DFT-PBEsol run on NbAlPb₂O₆ (P4/mmm, no. 123) finished: unit cell volume (Z = 1) = 121.2 Å³